Simulation summary

r²SCAN gives AlGaMgO4 (P4122, no. 91) an avg. on-site spring constant k of Mg of 228 N/m, an avg. on-site spring constant k of Ga of 341 N/m, an avg. on-site spring constant k of Al of 328 N/m and an avg. on-site spring constant k of O of 267 N/m. r²SCAN gives RbAg2Hg2F7 (Immm) an average volume of rubidium atoms by Bader partitioning of 27.3 Å^3, an average volume of silver atoms by Bader partitioning of 19.4 Å^3, an average volume of mercury atoms by Bader partitioning of 17.7 Å^3 and an average volume of fluorine atoms by Bader partitioning of 15.1 Å^3. r²SCAN gives pyrite-type CdS2 a Bader partial charge averaged over Cd sites of 1.01 e and a Bader partial charge averaged over S sites of -0.50 e. r2SCAN+rVV10 predicts that Ga2Se5 (I4/m, no. 87) has an elastic shear modulus of 26.9 GPa, an E of 62.3 GPa, a Poisson's coefficient ν of 0.16, a ρ of 5.21 g/cc, a bulk modulus of 28.4 GPa and a Ranganathan–Ostoja-Starzewski anisotropy index of 0.43.